DFT results

PBE gives monoclinic Pd4SiGe3 (Pm, no. 6) a cell volume of 129.7 Å³ and a number of formula units Z of 1.

r2SCAN predicts that tetragonal MnPt2 (I41/amd, no. 141) has a cell volume (Z = 8) of 358.1 Å³.

PBEsol gives hexagonal phosphoryl nitride (P-62c, no. 190) a cell volume (18 atoms) of 265.7 Å³ and a volume per atom of 14.76 Å³.

r2SCAN gives tetragonal LiY2Si2 (P4/mbm, no. 127) a cell volume (10 atoms) of 215.9 Å³.

PBEsol gives monoclinic Sn3GeSi2N8 (Pm, no. 6) a cell volume (14 atoms) of 192.4 Å³.

PBEsol predicts that hexagonal Cd3Y3RhCuZn (P-62c, no. 190) has a cell volume (18 atoms) of 367.2 Å³ and a volume per atom of 20.40 Å³.

LDA predicts that B2 MgTl has a cell volume of 45.39 Å³ and a number of atoms in the cell of 2.

PBEsol predicts that tetragonal ScBa2NbO6 (P4/mmm, no. 123) has a cell volume of 137.7 Å³ and a number of atoms in the cell of 10.

r2SCAN+D3(BJ) gives monoclinic As3PSe6 (Cm, no. 8) a cell volume (20 atoms) of 476.1 Å³.

HSE06 predicts that La2Po5O13 (I-4m2) has a cell volume (Z = 2) of 584.0 Å³.

PET-MAD-S 1.6 (machine-learned potential) predicts that rhombohedral Ba4Sr3CaTe8 (R-3m, no. 166) has a cell volume (hexagonal axes, 48 atoms) of 1911 Å³ and a volume per atom of 39.81 Å³.

PET-MAD-S 1.6 (machine-learned potential) predicts that rhombohedral Cd4SSe2Te (R3m, no. 160) has a cell volume (hexagonal axes) of 562.7 Å³ and a number of formula units Z of 3.

SevenNet-l3i5 (machine-learned potential) predicts that BiO2 (C2/c) has a cell volume (24 atoms) of 356.6 Å³.

r2SCAN predicts that rhombohedral tristrontium aluminate (R-3, no. 148) has a cell volume (hexagonal axes, Z = 9) of 1521 Å³ and a volume per atom of 15.36 Å³.

r2SCAN predicts that monoclinic Pd5Se (C2/m, no. 12) has a cell volume (12 atoms) of 184.6 Å³.

HSEsol predicts that monoclinic Hg2Zn2Se3S (C2, no. 5) has a cell volume (16 atoms) of 388.2 Å³ and a volume per atom of 24.26 Å³.

r2SCAN predicts that rhombohedral ZnIn2SnO6 (R3, no. 146) has a cell volume (hexagonal axes, Z = 3) of 361.8 Å³.

r2SCAN gives rock-salt LuS (Fm-3m) a cell volume (8 atoms) of 154.1 Å³.

r2SCAN+D3(BJ) predicts that triclinic B2NAs (P1, no. 1) has a cell volume of 42.48 Å³ and a number of formula units Z of 1.

PBEsol gives trigonal CsTlZn2Sb2 (P-3m1, no. 164) a cell volume of 188.4 Å³ and a number of atoms in the cell of 6.

HSE06 predicts that tetragonal CuCd2GaTe4 (I-42m, no. 121) has a cell volume of 502.1 Å³ and a number of formula units Z of 2.

r2SCAN+U+rVV10 gives Rb2CuMnI6 (Cm) a cell volume (Z = 2) of 754.6 Å³ and a volume per atom of 37.73 Å³.

r2SCAN gives Ta7Nb2Pb2 (I4/mmm) a cell volume of 448.4 Å³ and a number of atoms in the cell of 22.

r2SCAN gives MgCrB4 (P6/mmm) a cell volume of 52.38 Å³, a number of atoms in the cell of 6 and a volume per atom of 8.730 Å³.

PET-OMAD-S+D3(BJ) (machine-learned potential) predicts that trigonal HfSn2S3Se3 (P3m1, no. 156) has a cell volume of 199.6 Å³ and a number of atoms in the cell of 9.

PBE+D3(BJ) predicts that fluorite-type AuGa2 has a cell volume of 228.7 Å³, a number of atoms in the cell of 12 and a volume per atom of 19.06 Å³.

PET-OMat-S (machine-learned potential) predicts that trigonal Co6Pd (P-3m1, no. 164) has a cell volume (14 atoms) of 162.4 Å³ and a volume per atom of 11.60 Å³.

r2SCAN predicts that tetragonal LiCd2GaS4 (I-42m, no. 121) has a cell volume of 364.5 Å³ and a number of atoms in the cell of 16.

r2SCAN predicts that GdAgO (P4/nmm) has a cell volume (6 atoms) of 113.6 Å³.

r2SCAN predicts that hexagonal GdReC2 (P63/mmc, no. 194) has a cell volume (Z = 2) of 98.24 Å³.

r2SCAN predicts that orthorhombic Nb5MoGeSb (Pmm2, no. 25) has a cell volume of 138.9 Å³ and a number of atoms in the cell of 8.

PBE predicts that orthorhombic YGa3InN5 (Imm2, no. 44) has a cell volume (Z = 2) of 232.2 Å³.